Simulation summary

| Compound | Symmetry | Theory | Remark | Result |
|---|---|---|---|---|
| Sr2AlGeAs | P21/m | HSE | - | calculated minimum vertical gap between the valence and conduction bands 0.96 eV; calculated electronic band gap Eg with SOC included 0.57 eV |
| ErCeSe₃ | Cmcm, no. 63 | HSE | 4f levels left out | calculated minimum vertical gap between the valence and conduction bands 1.56 eV |